Simulation summary

orthorhombic Ca5Pd2Au2 (Cmce, no. 64)
functional: r²SCAN
absorption of a small sphere in water (400 to 700 nm): 34 μm²/μm³
absorption of a small sphere in water (700 to 1350 nm): 6.6 μm²/μm³

monoclinic LaAu9Zn3 (C2/m, no. 12)
functional: r²SCAN
absorption of a small sphere in water (400 to 700 nm): 23 μm²/μm³
absorption of a small sphere in water (700 to 1350 nm): 3.3 μm²/μm³

orthorhombic Y3GaS2 (Immm, no. 71)
functional: r²SCAN
absorption of a small sphere in water (400 to 700 nm): 22 μm²/μm³
absorption of a small sphere in water (700 to 1350 nm): 8.0 μm²/μm³

Sr2YPd4Sb3 (P-4m2)
functional: r²SCAN
absorption of a small sphere in water (400 to 700 nm): 19 μm²/μm³
absorption of a small sphere in water (700 to 1350 nm): 8.3 μm²/μm³

Sc6CN2 (C2/m)
functional: r²SCAN
absorption of a small sphere in water (400 to 700 nm): 23 μm²/μm³
absorption of a small sphere in water (700 to 1350 nm): 8.3 μm²/μm³

tetragonal Hf2FeRu (P4/mmm, no. 123)
functional: r²SCAN
absorption of a small sphere in water (400 to 700 nm): 9.3 μm²/μm³
absorption of a small sphere in water (700 to 1350 nm): 5.4 μm²/μm³

rhombohedral ordered ScTe0.5Se0.375S0.125 (R-3m, no. 166)
functional: r²SCAN
absorption of a small sphere in water (400 to 700 nm): 21 μm²/μm³
absorption of a small sphere in water (700 to 1350 nm): 10 μm²/μm³

cubic MgNi4Ag (F-43m, no. 216)
functional: r²SCAN
absorption of a small sphere in water (400 to 700 nm): 19 μm²/μm³
absorption of a small sphere in water (700 to 1350 nm): 4.7 μm²/μm³

tetragonal ordered Ba0.2Ca0.8Ag (P4/mmm, no. 123)
functional: r²SCAN
absorption of a small sphere in water (400 to 700 nm): 38 μm²/μm³
absorption of a small sphere in water (700 to 1350 nm): 9.3 μm²/μm³

rhombohedral AgGa2Al2 (R-3m, no. 166)
functional: r²SCAN
absorption of a small sphere in water (400 to 700 nm): 3.0 μm²/μm³
absorption of a small sphere in water (700 to 1350 nm): 0.85 μm²/μm³

orthorhombic HfCoAl2 (Cmcm, no. 63)
functional: r²SCAN
absorption of a small sphere in water (400 to 700 nm): 16 μm²/μm³
absorption of a small sphere in water (700 to 1350 nm): 5.0 μm²/μm³

orthorhombic La3Pt4Ga4 (Immm, no. 71)
functional: r²SCAN
absorption of a small sphere in water (400 to 700 nm): 16 μm²/μm³
absorption of a small sphere in water (700 to 1350 nm): 5.4 μm²/μm³

rhombohedral Sr3MgZn8 (R3m, no. 160)
functional: r²SCAN
absorption of a small sphere in water (400 to 700 nm): 15 μm²/μm³
absorption of a small sphere in water (700 to 1350 nm): 3.3 μm²/μm³

tetragonal Pd12In3Sn (P4/mmm, no. 123)
functional: r²SCAN
absorption of a small sphere in water (400 to 700 nm): 16 μm²/μm³
absorption of a small sphere in water (700 to 1350 nm): 3.9 μm²/μm³

CaLa2Pt4Ge3 (P-4m2)
functional: r²SCAN
absorption of a small sphere in water (400 to 700 nm): 17 μm²/μm³
absorption of a small sphere in water (700 to 1350 nm): 8.6 μm²/μm³

tetragonal Ba2AgGa3Ge4 (P-4m2, no. 115)
functional: r²SCAN
absorption of a small sphere in water (400 to 700 nm): 13 μm²/μm³
absorption of a small sphere in water (700 to 1350 nm): 5.6 μm²/μm³

monoclinic Sc6Ge2AsS3 (C2/m, no. 12)
functional: r²SCAN
absorption of a small sphere in water (400 to 700 nm): 17 μm²/μm³
absorption of a small sphere in water (700 to 1350 nm): 6.5 μm²/μm³

monoclinic BiSnSe (Cm, no. 8)
functional: r2SCAN+rVV10
absorption of a small sphere in water (400 to 700 nm): 11 μm²/μm³
absorption of a small sphere in water (700 to 1350 nm): 2.8 μm²/μm³

orthorhombic Ca2Au3Ga (Fmmm, no. 69)
functional: r²SCAN
absorption of a small sphere in water (400 to 700 nm): 26 μm²/μm³
absorption of a small sphere in water (700 to 1350 nm): 9.9 μm²/μm³

In2SnBi (P4/mmm)
functional: r2SCAN+rVV10
absorption of a small sphere in water (400 to 700 nm): 6.2 μm²/μm³
absorption of a small sphere in water (700 to 1350 nm): 2.0 μm²/μm³

tetragonal Y4Pd3Al16 (P4/mmm, no. 123)
functional: r²SCAN
absorption of a small sphere in water (400 to 700 nm): 11 μm²/μm³
absorption of a small sphere in water (700 to 1350 nm): 3.9 μm²/μm³

orthorhombic BaPdAs2 (Cmcm, no. 63)
functional: r²SCAN
absorption of a small sphere in water (400 to 700 nm): 24 μm²/μm³
absorption of a small sphere in water (700 to 1350 nm): 7.0 μm²/μm³

orthorhombic Ti3MoPd2 (Cmmm, no. 65)
functional: r²SCAN
absorption of a small sphere in water (400 to 700 nm): 12 μm²/μm³
absorption of a small sphere in water (700 to 1350 nm): 4.5 μm²/μm³

Sr3Mg8Zn3 (Immm)
functional: r²SCAN
absorption of a small sphere in water (400 to 700 nm): 22 μm²/μm³
absorption of a small sphere in water (700 to 1350 nm): 3.7 μm²/μm³

Ni12B5As (Immm)
functional: r²SCAN
absorption of a small sphere in water (400 to 700 nm): 20 μm²/μm³
absorption of a small sphere in water (700 to 1350 nm): 4.8 μm²/μm³

tetragonal Ti2MnRh (P4/mmm, no. 123)
functional: r²SCAN
absorption of a small sphere in water (400 to 700 nm): 8.4 μm²/μm³
absorption of a small sphere in water (700 to 1350 nm): 3.6 μm²/μm³

Sc3N2 (R-3m)
functional: r²SCAN
absorption of a small sphere in water (400 to 700 nm): 22 μm²/μm³
absorption of a small sphere in water (700 to 1350 nm): 11 μm²/μm³

orthorhombic VFe4Ni3 (Immm, no. 71)
functional: r²SCAN
absorption of a small sphere in water (400 to 700 nm): 10 μm²/μm³
absorption of a small sphere in water (700 to 1350 nm): 3.4 μm²/μm³

monoclinic AgSbTeSe (Cm, no. 8)
functional: r2SCAN+rVV10
absorption of a small sphere in water (400 to 700 nm): 18 μm²/μm³
absorption of a small sphere in water (700 to 1350 nm): 3.0 μm²/μm³

tetragonal TiCu2Si2 (I4/mmm, no. 139)
functional: r²SCAN
absorption of a small sphere in water (400 to 700 nm): 13 μm²/μm³
absorption of a small sphere in water (700 to 1350 nm): 4.5 μm²/μm³

Na3Sr7Pt2 (Cmmm)
functional: r²SCAN
absorption of a small sphere in water (400 to 700 nm): 67 μm²/μm³
absorption of a small sphere in water (700 to 1350 nm): 7.7 μm²/μm³

LaAuAl4Si2 (R-3m)
functional: r²SCAN
absorption of a small sphere in water (400 to 700 nm): 11 μm²/μm³
absorption of a small sphere in water (700 to 1350 nm): 5.8 μm²/μm³